Calculated properties

## cubic NbRh3B (niobium rhodium boride) (Pm-3m, No. 221)
r2SCAN meta-GGA results
conventional cell volume (5 atoms): 67.65 Å³
volume per atom: 13.53 Å³

## triclinic Si4As3NO2 (P1, No. 1)
r2SCAN meta-GGA results
conventional cell volume: 180.2 Å³
number of formula units Z: 1

## cubic Cu3InTiSe4 (copper indium titanium selenide) (P-43m, No. 215)
DFT (PBEsol) results
conventional cell volume: 210.3 Å³
number of formula units Z: 1
volume per atom: 23.37 Å³

## tetragonal MnAgAs (manganese silver arsenide) (P4/nmm, No. 129)
r²SCAN+rVV10 results
conventional cell volume: 113.4 Å³
number of formula units Z: 2

## cubic KSrTiRuO6 (F-43m, No. 216)
r2SCAN meta-GGA results
conventional cell volume: 474.4 Å³
number of atoms in the cell: 40

## CoFeSe3 (Pmn21)
r²SCAN+rVV10 results
conventional cell volume (10 atoms): 184.9 Å³
volume per atom: 18.49 Å³

## rhombohedral CoH3 (cobalt hydride) (R-3c, No. 167)
PET-OMat-S (machine-learned potential) results
conventional cell volume (hexagonal axes): 135.1 Å³
number of formula units Z: 6
volume per atom: 5.630 Å³

## trigonal Ga2AlPAs2 (P3m1, No. 156)
PET-OMAD-S (machine-learned potential) results
conventional cell volume: 131.4 Å³
number of formula units Z: 1
volume per atom: 21.90 Å³

## D022 NbAl3 (I4/mmm, No. 139)
PET-OMat-S (machine-learned potential) results
conventional cell volume: 128.3 Å³
number of atoms in the cell: 8

## rhombohedral InBNSb (R3m, No. 160)
DFT (PBEsol) results
conventional cell volume (hexagonal axes, Z = 3): 205.0 Å³
volume per atom: 17.08 Å³

## monoclinic intermetallic Ir4Al3Sn3 (P2/m, No. 10)
r²SCAN+rVV10 results
conventional cell volume (10 atoms): 173.7 Å³

## monoclinic Sc3PSe2 (C2/m, No. 12)
r2SCAN meta-GGA results
conventional cell volume: 477.4 Å³
number of formula units Z: 4

## trigonal KSbF6 (P-31c, No. 163)
HSE06 hybrid DFT results
conventional cell volume (16 atoms): 349.0 Å³

## PbGe (F-43m)
SevenNet-l3i5 (machine-learned potential) results
conventional cell volume (Z = 4): 268.0 Å³
volume per atom: 33.51 Å³

## wurtzite InSb
r²SCAN+rVV10 results
conventional cell volume (4 atoms): 139.0 Å³
volume per atom: 34.75 Å³

## LaNi2Zn5 (Immm)
PET-OMat-S (machine-learned potential) results
conventional cell volume (16 atoms): 268.4 Å³

## trigonal W2VSi2C5 (P3m1, No. 156)
SCAN+rVV10 results
conventional cell volume: 114.5 Å³
number of atoms in the cell: 10

## monoclinic intermetallic HgInPb (C2/m, No. 12)
TM results
conventional cell volume (Z = 4): 325.7 Å³
volume per atom: 27.14 Å³

## tetragonal Rb3HgBr5 (rubidium mercury bromide) (I4/mcm, No. 140)
r²SCAN+rVV10 results
conventional cell volume (36 atoms): 1264 Å³

## cubic RbCdBr3 (rubidium cadmium bromide) (Pm-3m, No. 221)
PBE+D3(BJ) results
conventional cell volume: 166.7 Å³
number of atoms in the cell: 5

## orthorhombic Ba2BeO3 (barium beryllium oxide) (Cmce, No. 64)
MACE-MPA-0 (machine-learned potential) results
conventional cell volume: 776.8 Å³
number of atoms in the cell: 48
volume per atom: 16.18 Å³

## hexagonal BaCaOS (P6_3mc, No. 186)
SevenNet-l3i5 (machine-learned potential) results
conventional cell volume (Z = 2): 212.2 Å³

## monoclinic LaYW2C3 (lanthanum yttrium tungsten carbide) (Cm, No. 8)
r2SCAN meta-GGA results
conventional cell volume (Z = 2): 219.9 Å³
volume per atom: 15.71 Å³

## N (C2221)
HSE06+D3 results
remark: doubtful: two programs disagree under rev-vdW-DF2
conventional cell volume (8 atoms): 169.4 Å³
volume per atom: 21.18 Å³